Computed values

Q: What does r²SCAN give for the (111) surface of TiAu2Zn (Fm-3m) (ending in Zn over Au)?
A: The WF is 4.53 eV.

Q: What does r2SCAN+rVV10 give for Ni(111) on LaScO3(001) (orthorhombic perovskite structure)?
A: The separation between the metal and substrate slabs is 1.74 Å.

Q: What does r²SCAN give for Al$_2$Pt$_2$MgSc (No. 164)?
A: The unsigned quadrupole coupling constant (QCC) of Mg is 2.33 MHz, the maximum magnesium nuclear quadrupole resonance (NQR) frequency is 0.700 MHz, the Al-site V$_{zz}$ is 4.04 ×10²¹ V/m², the asymmetry parameter η of the Al EFG tensor is 0.00, the unsigned quadrupole coupling constant (QCC) of Al is 14.3 MHz and the maximum aluminum nuclear quadrupole resonance (NQR) frequency is 4.30 MHz.

Q: What does r²SCAN give for Ga$_3$Zn$_4$CuBa$_2$ (No. 115)?
A: The 4s orbital population per Ga atom (occupied states) is 1.6, the centre of gravity of the occupied Ga 4s states with respect to the Fermi energy is -6.02 eV, the 4p orbital population per Ga atom (occupied states) is 3.3 and the centre of gravity of the occupied Ga 4p states with respect to the Fermi energy is -2.06 eV.

Q: What does HSE give for Na3Sc2RhO6 (C2/m)?
A: The computed band gap E$_g$ is 3.98 eV.

Q: What does r²SCAN give for Sn$_4$ZnPd$_3$Ba$_2$ (No. 115)?
A: The D(E$_F$) with spin-orbit interaction is 0.47 per eV per atom.

Task: estimate the r²SCAN result for Li2CdSiS4 (I-4).
Answer: energy above the ground-state hull 11 meV/atom, cohesion energy 3.72 eV/atom and ρ 2.81 g/cm3
In experiments on Li2CdSiS4 (orthorhombic, Pmn21), the density is 2.88 g/cm³ (X-ray density).

Task: estimate the r2SCAN+rVV10 result for C$_{16}$H$_{22}$N$_{10}$O$_{10}$ (No. 2).
Answer: 2p orbital population per C atom (occupied states) 2.9, mean energy of the filled carbon 2p states measured from the valence band edge -5.40 eV, 1s orbital population per H atom (occupied states) 0.7, mean energy of the filled hydrogen 1s states measured from the valence band edge -5.76 eV, 2p orbital population per O atom (occupied states) 4.5 and mean energy of the filled oxygen 2p states measured from the valence band edge -3.62 eV

Task: estimate the r²SCAN result for Cu$_2$LiP$_2$ (No. 139).
Answer: interband contribution to ε$_2$ at 3 eV 10 and interband contribution to ε$_2$ at 5 eV 9.7

Q: What does r²SCAN give for SnGa$_4$In$_3$ (No. 59)?
A: The computed energy gap including spin-orbit interaction is 0.00 eV.

Q: What does DD-RSH-CAM give for beryllium-site lithium in antifluorite Be$_2$C?
A: The (0/1-) charge transition level above the VBM is 0.05 eV and the (0/1-) charge transition level below the CBM is 2.02 eV.

Task: estimate the HSE06+D3(BJ) result for VS2 (R3m) (-1.2% uniaxial strain along [1-100]).
Answer: magnetization M 0.33 μB/atom

Q: What does r²SCAN give for Ti$_2$HfN (No. 65)?
A: The C$_{11}$ is 309 GPa, the C$_{12}$ is 95.0 GPa, the C$_{13}$ is 75.7 GPa, the C$_{22}$ is 299 GPa, the C$_{23}$ is 54.4 GPa and the C$_{33}$ is 359 GPa.

Task: estimate the r2SCAN + spin-orbit coupling result for holes in InSiP3 (Pnma) (remark: The undoped crystal's own electrons and holes change the coefficient by 10 μV/K or more up to 10¹⁸ per cm³ at 300 K, up to 10¹⁹ at 600 K and up to 10²⁰ at 900 K, and the second set's often at heavier doping and lower temperature too. Those values, of which some even have their sign reversed, hang on the gap, and on giving electrons and holes the same relaxation time. r2SCAN usually makes a gap too narrow. HSE06 gives these bands a gap of 0.50 eV).
Answer: (S²σ/τ)_max at T = 300 K 5.0 ×10¹⁰ W/(m K² s), (S²σ/τ)_max at T = 600 K 13 ×10¹⁰ W/(m K² s) and (S²σ/τ)_max at T = 900 K 20 ×10¹⁰ W/(m K² s)

Task: estimate the r²SCAN result for BaLa4Au5 (P4/mmm).
Answer: interband contribution to ε$_2$ at 3 eV 3.7 and interband contribution to ε$_2$ at 5 eV 7.7

Q: What does r²SCAN give for Co3Zn5 (Cmmm)?
A: The bare plasma frequency ω$_{pl}$ is 6.19 eV, the root-mean-square Fermi velocity is 8.11 ×10⁵ m/s, the bulk resistivity × electron mean free path is 12.3 ×10⁻¹⁶ Ω m², the min. plasma freq. is 6.01 eV, the largest intraband plasma frequency is 6.36 eV and the ρλ product along the best axis is 11.9 ×10⁻¹⁶ Ω m².

Q: What does r2SCAN+rVV10 give for Tl2TiS4 (Pbca)?
A: The closest S–S contact distance is 2.08 Å, the minimum Ti–S interatomic distance is 2.35 Å and the minimum Tl–S interatomic distance is 3.05 Å.

Task: estimate the r²SCAN result for AgPt$_3$Y$_4$ (No. 166).
Answer: Ag-site V$_{zz}$ -1.87 ×10²¹ V/m² and asymmetry parameter η of the Ag EFG tensor 0.00

Task: estimate the r²SCAN result for Al$_5$In$_2$As$_4$P$_3$ (No. 160) (-1% biaxial strain in the (0001) plane) (remark: without LO-TO splitting).
Answer: highest-frequency Γ mode without LO–TO splitting 453 1/cm

Q: What does ensemble Monte Carlo (on r2SCAN's valleys corrected by HSE06) give for BeCd$_3$S$_4$ (No. 121)?
A: The (v$_{peak}$ − v$_d$(2E_peak))/v$_{peak}$ for electrons is 32 %, the peak electron drift velocity is 2.00 10⁷ cm/s, the field required for 90% of maximum electron velocity is 69 kV/cm, the μ$_e$ along the field (Monte Carlo) is 380 cm²/(V s), the threshold field E$_{th}$ for peak electron velocity is 90 kV/cm and the average energy per electron in an electric field of 100 kV/cm is 0.561 eV.

Task: estimate the r2SCAN+rVV10 result for IrBa$_6$N (No. 12).
Answer: C$_{44}$ 5.7 GPa, C$_{55}$ 14.8 GPa, C$_{66}$ 6.6 GPa, C$_{15}$ -2.3 GPa, C$_{25}$ -1.0 GPa and C$_{35}$ 2.0 GPa

Q: What does r²SCAN give for Zn$_3$Pd$_4$Ti (No. 139) (remark: metallic, and in good metals electrons carry most of the heat)?
A: The Pugh's ratio B/G is 2.69, the longitudinal speed of sound is 5.02 km s⁻¹, the v$_t$ is 2.50 km s⁻¹, the average sound velocity is 2.81 km s⁻¹, the Debye temperature T$_D$ is 344 K and the amorphous limit of the lattice thermal conductivity is 0.95 W/(m K).

Task: estimate the r²SCAN result for InPd$_{12}$Cr$_3$ (No. 123).
Answer: volume per atom 15.1 Å³/atom

Task: estimate the r²SCAN result for VTi$_3$C$_2$As$_2$ (No. 156) (remark: metallic, and in good metals electrons carry most of the heat).
Answer: electronic heat conductivity λ$_e$ at 300 K by the Wiedemann–Franz–Lorenz law 11 W/(m K), Pugh's ratio B/G 2.18, longitudinal speed of sound 7.16 km s⁻¹, v$_t$ 3.82 km s⁻¹, average sound velocity 4.27 km s⁻¹, Debye temperature T$_D$ 542 K and amorphous limit of the lattice thermal conductivity 1.5 W/(m K)

Task: estimate the WC result for AgY$_4$ (101) (No. 139) (6.9 Å film).
Answer: WF 2.13 eV

Q: What does r²SCAN give for Sc2Pd3In (P-3m1)?
A: The bare plasma frequency ω$_{pl}$ is 4.34 eV, the root-mean-square Fermi velocity is 4.84 ×10⁵ m/s, the bulk resistivity × electron mean free path is 13.4 ×10⁻¹⁶ Ω m², the min. plasma freq. is 4.30 eV, the largest intraband plasma frequency is 4.44 eV and the ρλ product along the best axis is 13.0 ×10⁻¹⁶ Ω m².

Q: What does HSE give for ordered ScAgCuIn$_{0.5}$Ga$_{0.5}$ (No. 115) (1 + 1 superlattice)?
A: The volume per atom is 17.2 Å³/atom.

Task: estimate the r2SCAN+rVV10 result for GaSe2 (P-1).
Answer: magnetization M 0.00 μB/atom

Q: What does r²SCAN give for ZnAg$_2$Ba$_2$ (No. 12)?
A: The average net Bader charge per Ba atom is 1.15 e, the average net Bader charge per Ag atom is -0.95 e and the average net Bader charge per Zn atom is -0.40 e.

Q: What does r²SCAN give for ordered Hf$_{1.5}$Zr$_{0.5}$Sn (No. 115) (-0.5% biaxial strain in the (001) plane)?
A: The out-of-plane strain normal to (001) is 0.397 %.

Q: What does HSE give for ordered Cd$_{0.8}$Zn$_{0.2}$S$_{0.8}$Se$_{0.2}$ (010) (No. 44) (8.1 Å film)?
A: The surface ionization energy is 6.37 eV.

Q: What does r²SCAN give for RhScSi$_2$ (101) (No. 62) (Sc-terminated, with Si beneath)?
A: The WF is 4.46 eV.